DFT results

## indium gallium antimonide (In$_2$GaSb$_3$) [I-4m2, no. 119]
PET-OMAD-S (machine-learned potential) results
softest optical mode frequency at q = 0 (negative if unstable): 44.30 1/cm
orientation-averaged linear thermal expansion coefficient α$_L$(300 K): 6.187 ppm/K
average Grüneisen parameter at 300 K: 0.656
heat capacity at 300 K under constant pressure: 145.08 J/(mol K)
entropy at 298.15 K: 257.10 J/(mol K)

## TaPtCu [P-6m2]
DFT (r2SCAN) results
hull distance: 50 meV atom⁻¹
cohesive energy per atom: 6.26 eV atom⁻¹
electronic DOS g(E$_F$): 0.55 per eV per atom
bare linear specific-heat coefficient γ$_b$: 3.87 mJ/(mol K²)
mass density: 16.47 g/cm^3
spin-orbit-corrected formation energy per atom: -0.416 eV atom⁻¹

## Sr$_5$IrAu intermetallic [C2/c, no. 15]
DFT (r2SCAN) results
hull distance: 63 meV atom⁻¹
cohesive energy per atom: 3.10 eV atom⁻¹
electronic DOS g(E$_F$): 0.53 per eV per atom
bare linear specific-heat coefficient γ$_b$: 8.68 mJ/(mol K²)
mass density: 4.54 g/cm^3
spin-orbit-corrected formation energy per atom: -0.294 eV atom⁻¹

## glassy Si$_{0.8}$B$_{0.2}$O$_x$N$_y$ (N/(N+O) = 0.8)
r2SCAN+rVV10 results
remark: a learned potential made the glass
S$_{vib}$(300 K): 1.175 k_B per atom
zero-point energy per atom: 117 meV atom⁻¹

## Pd$_3$CuZn$_2$ intermetallic [Cmmm, no. 65]
DFT (r2SCAN) results
hull distance: 7 meV atom⁻¹
cohesive energy per atom: 3.66 eV atom⁻¹
electronic DOS g(E$_F$): 0.30 per eV per atom
bare linear specific-heat coefficient γ$_b$: 4.20 mJ/(mol K²)
mass density: 10.43 g/cm^3

## BaRh$_2$Sn intermetallic [Pmmn, no. 59]
DFT (r2SCAN) results
cohesive energy per atom: 4.52 eV atom⁻¹
electronic DOS g(E$_F$): 0.64 per eV per atom
bare linear specific-heat coefficient γ$_b$: 6.00 mJ/(mol K²)
mass density: 7.77 g/cm^3
spin-orbit-corrected formation energy per atom: -0.471 eV atom⁻¹

## VSbO$_5$ [C2/c, no. 15]
r2SCAN, harmonic, at constant volume results
r2SCAN harmonic phonon heat capacity at 298 K: 124.6 J/(mol K)

## nickel iridium silicide (Ni$_5$Ir$_4$Si$_4$) [I4/m, no. 87]
DFT (r2SCAN) results
hull distance: 95 meV atom⁻¹
cohesive energy per atom: 5.86 eV atom⁻¹
electronic DOS g(E$_F$): 0.58 per eV per atom
bare linear specific-heat coefficient γ$_b$: 17.8 mJ/(mol K²)
mass density: 12.54 g/cm^3
spin-orbit-corrected formation energy per atom: -0.432 eV atom⁻¹